Simulation summary

Mn2CrAl (P4/mmm) by r²SCAN => states at the Fermi level per eV per atom of its element (Mn 3d) 0.60, states at the Fermi level per eV per atom of its element (Cr 3d) 0.95, states at the Fermi level per eV per atom of its element (Al 3p) 0.21
Zr₄C₃P (P6₃/mmc, hexagonal) by r²SCAN => states at the Fermi level per eV per atom of its element (Zr 4d) 0.26, states at the Fermi level per eV per atom of its element (C 2p) 0.076, states at the Fermi level per eV per atom of its element (P 3p) 0.16
Ca₂LaAu₂ (P2₁/m, monoclinic) by r²SCAN => states at the Fermi level per eV per atom of its element (Ca 3d) 0.50, states at the Fermi level per eV per atom of its element (La 5d) 1.10, states at the Fermi level per eV per atom of its element (La 4f) 0.14, states at the Fermi level per eV per atom of its element (Au 5d) 0.043
KTl₃Mn₂Cl₉ (P3̄m1, trigonal) by r2SCAN+U+rVV10 => states at the Fermi level per eV per atom of its element (Tl 6s) 0.00, states at the Fermi level per eV per atom of its element (Tl 6p) 0.00, states at the Fermi level per eV per atom of its element (Mn 3d) 0.38, states at the Fermi level per eV per atom of its element (Cl 3p) 0.16
Y₂NiPd₃Ga₄ (P4̄m2, tetragonal) by r²SCAN => states at the Fermi level per eV per atom of its element (Y 4d) 0.85, states at the Fermi level per eV per atom of its element (Ni 3d) 0.65, states at the Fermi level per eV per atom of its element (Pd 4d) 0.27, states at the Fermi level per eV per atom of its element (Ga 4s) 0.048, states at the Fermi level per eV per atom of its element (Ga 4p) 0.59
YIn₂Sn (P4/mmm, tetragonal) by r²SCAN => states at the Fermi level per eV per atom of its element (Y 4d) 0.49, states at the Fermi level per eV per atom of its element (In 5s) 0.092, states at the Fermi level per eV per atom of its element (In 5p) 0.30, states at the Fermi level per eV per atom of its element (Sn 5s) 0.085, states at the Fermi level per eV per atom of its element (Sn 5p) 0.27
VNiP (P6̄2m, hexagonal) by r²SCAN => states at the Fermi level per eV per atom of its element (V 3d) 1.44, states at the Fermi level per eV per atom of its element (Ni 3d) 0.49, states at the Fermi level per eV per atom of its element (P 3p) 0.15
Mn₃Ir (P6₃/mmc, hexagonal) by r²SCAN => states at the Fermi level per eV per atom of its element (Mn 3d) 0.38, states at the Fermi level per eV per atom of its element (Ir 5d) 0.32
Sc2Cu3Al (P63/mmc) by r²SCAN => states at the Fermi level per eV per atom of its element (Sc 3d) 0.96, states at the Fermi level per eV per atom of its element (Cu 3d) 0.11, states at the Fermi level per eV per atom of its element (Al 3p) 0.46
Ti3CSb (Cmcm) by r²SCAN => states at the Fermi level per eV per atom of its element (Ti 3d) 0.82, states at the Fermi level per eV per atom of its element (C 2p) 0.047, states at the Fermi level per eV per atom of its element (Sb 5s) 0.007, states at the Fermi level per eV per atom of its element (Sb 5p) 0.14
PrPtSn (Pnma, orthorhombic) by r²SCAN => states at the Fermi level per eV per atom of its element (Pr 5d) 0.64, states at the Fermi level per eV per atom of its element (Pt 5d) 0.26, states at the Fermi level per eV per atom of its element (Sn 5s) 0.035, states at the Fermi level per eV per atom of its element (Sn 5p) 0.48
Sc8Ni3 (C2/m) by r²SCAN => states at the Fermi level per eV per atom of its element (Sc 3d) 0.69, states at the Fermi level per eV per atom of its element (Ni 3d) 0.30
Mg₆Pd₂Ag (P3̄m1, trigonal) by r²SCAN => states at the Fermi level per eV per atom of its element (Pd 4d) 0.14, states at the Fermi level per eV per atom of its element (Ag 4d) 0.033
Y₂Ru₃Si₅ (Ibam, orthorhombic) by r²SCAN => states at the Fermi level per eV per atom of its element (Y 4d) 0.15, states at the Fermi level per eV per atom of its element (Ru 4d) 0.21, states at the Fermi level per eV per atom of its element (Si 3p) 0.091
Co6NiP4 (P-6m2) by r²SCAN => states at the Fermi level per eV per atom of its element (Co 3d) 0.56, states at the Fermi level per eV per atom of its element (Ni 3d) 0.23, states at the Fermi level per eV per atom of its element (P 3p) 0.10
Sc₂MnZn₆ (P3̄m1, trigonal) by r²SCAN => states at the Fermi level per eV per atom of its element (Sc 3d) 1.27, states at the Fermi level per eV per atom of its element (Mn 3d) 0.73, states at the Fermi level per eV per atom of its element (Zn 3d) 0.012
CaPt₂GaGe (P4/nmm, tetragonal) by r²SCAN => states at the Fermi level per eV per atom of its element (Ca 3d) 0.39, states at the Fermi level per eV per atom of its element (Pt 5d) 0.50, states at the Fermi level per eV per atom of its element (Ga 4s) 0.054, states at the Fermi level per eV per atom of its element (Ga 4p) 0.53, states at the Fermi level per eV per atom of its element (Ge 4s) 0.046, states at the Fermi level per eV per atom of its element (Ge 4p) 0.52
Mg₃Al₄Ge₂ (P6̄2m, hexagonal) by r²SCAN => states at the Fermi level per eV per atom of its element (Al 3p) 0.28, states at the Fermi level per eV per atom of its element (Ge 4s) 0.069, states at the Fermi level per eV per atom of its element (Ge 4p) 0.26
Ba4PbTeBr2 (P2/m) by r2SCAN+rVV10 => states at the Fermi level per eV per atom of its element (Ba 5d) 0.26, states at the Fermi level per eV per atom of its element (Pb 6s) 0.001, states at the Fermi level per eV per atom of its element (Pb 6p) 0.62, states at the Fermi level per eV per atom of its element (Te 5s) 0.00, states at the Fermi level per eV per atom of its element (Te 5p) 0.004, states at the Fermi level per eV per atom of its element (Br 4p) 0.007
Y₃Mn₂Ru₄ (P1̄, triclinic) by r²SCAN => states at the Fermi level per eV per atom of its element (Y 4d) 0.47, states at the Fermi level per eV per atom of its element (Mn 3d) 0.43, states at the Fermi level per eV per atom of its element (Ru 4d) 0.77
HfZrNi₂Cu₂In₂ (P4̄m2, tetragonal) by r²SCAN => states at the Fermi level per eV per atom of its element (Hf 5d) 0.62, states at the Fermi level per eV per atom of its element (Zr 4d) 0.69, states at the Fermi level per eV per atom of its element (Ni 3d) 0.39, states at the Fermi level per eV per atom of its element (Cu 3d) 0.12, states at the Fermi level per eV per atom of its element (In 5s) 0.010, states at the Fermi level per eV per atom of its element (In 5p) 0.21
Nb6Ni16Ge7 (Fm-3m) by r²SCAN => states at the Fermi level per eV per atom of its element (Nb 4d) 1.01, states at the Fermi level per eV per atom of its element (Ni 3d) 0.64, states at the Fermi level per eV per atom of its element (Ge 4s) 0.019, states at the Fermi level per eV per atom of its element (Ge 4p) 0.18
Sr2Pt4Ga3Bi (P-4m2) by r²SCAN => states at the Fermi level per eV per atom of its element (Sr 4d) 0.29, states at the Fermi level per eV per atom of its element (Pt 5d) 0.27, states at the Fermi level per eV per atom of its element (Ga 4s) 0.076, states at the Fermi level per eV per atom of its element (Ga 4p) 0.35, states at the Fermi level per eV per atom of its element (Bi 6s) 0.038, states at the Fermi level per eV per atom of its element (Bi 6p) 0.46
TiPd₆Al₅ (Immm, orthorhombic) by r²SCAN => states at the Fermi level per eV per atom of its element (Ti 3d) 1.65, states at the Fermi level per eV per atom of its element (Pd 4d) 0.23, states at the Fermi level per eV per atom of its element (Al 3p) 0.31
Y3BBi (Cmmm) by r2SCAN+rVV10 => states at the Fermi level per eV per atom of its element (Y 4d) 0.57, states at the Fermi level per eV per atom of its element (B 2p) 0.15, states at the Fermi level per eV per atom of its element (Bi 6s) 0.012, states at the Fermi level per eV per atom of its element (Bi 6p) 0.060
Pt9InSn2 (P4/mmm) by r²SCAN => states at the Fermi level per eV per atom of its element (Pt 5d) 0.55, states at the Fermi level per eV per atom of its element (In 5s) 0.002, states at the Fermi level per eV per atom of its element (In 5p) 0.015, states at the Fermi level per eV per atom of its element (Sn 5s) 0.001, states at the Fermi level per eV per atom of its element (Sn 5p) 0.020
Y₂Pd₄AlSn (P3̄m1, trigonal) by r²SCAN => states at the Fermi level per eV per atom of its element (Y 4d) 0.67, states at the Fermi level per eV per atom of its element (Pd 4d) 0.18, states at the Fermi level per eV per atom of its element (Al 3p) 0.97, states at the Fermi level per eV per atom of its element (Sn 5s) 0.034, states at the Fermi level per eV per atom of its element (Sn 5p) 0.72